Calculated properties

DFT-HSE06 gives Ga on Hf's site next to W on Hf's site in HfZrO4 (Pc) (an ordered alloy) (remark: some electrons of Ga_Hf–W_Hf(-4) may be the host's own; a level of Ga_Hf–W_Hf may be missing) a net magnetic moment of the defect with charge -4 of 1 μ_B.